First-principles data

Within r²SCAN+rVV10, BeCdSi₂P₄ (No. 82) is found to have a unit cell volume of 300.2 Å³ and a number of atoms in the cell of 16.
Na₂CuClBr₂ (No. 156) was studied in DFT-LDA, where its unit cell volume (Z = 1) equals 124.4 Å³ and its volume per atom equals 20.74 Å³.
Within MACE-MPA-0 (a learned potential that was trained on PBE), at its own relaxed structure and not DFT's, Ni2NbAl (Fm-3m) is found to have a unit cell volume (16 atoms) of 215.7 Å³ and a volume per atom of 13.48 Å³.
WMoN₂ (No. 164) was studied in DFT (PBE), where its unit cell volume equals 40.67 Å³ and its number of atoms in the cell equals 4.
Within N12, ScNiCu (No. 63) is found to have a unit cell volume of 172.7 Å³, a number of atoms in the cell of 12 and a volume per atom of 14.39 Å³.
TiIrGe₂ (No. 31) was studied in DFT (PBE), where its unit cell volume (Z = 2) equals 132.3 Å³ and its volume per atom equals 16.54 Å³.
Within r2SCAN meta-GGA, Li2Ta7Se12 (P-31m) is found to have a unit cell volume (Z = 1) of 420.6 Å³ and a volume per atom of 20.03 Å³.
Within r2SCAN meta-GGA, Al₄SnSiTe₂ (No. 82) is found to have a unit cell volume of 452.5 Å³ and a number of formula units Z of 2.
Within PET-OMAD-S (machine-learned potential), HfPdCuIn (No. 216) is found to have a unit cell volume of 264.9 Å³ and a number of atoms in the cell of 16.
Al₅P₂Sb₃ (No. 44) was studied in DFT (PBEsol), where its unit cell volume equals 507.5 Å³ and its number of atoms in the cell equals 20.
zircon-type YbVO₄ was studied in r2SCAN meta-GGA, where its unit cell volume (Z = 4) equals 308.4 Å³.
tetragonal SrTiO₃ (No. 140) was studied in PBE+U, where its unit cell volume (20 atoms) equals 247.5 Å³ and its volume per atom equals 12.38 Å³.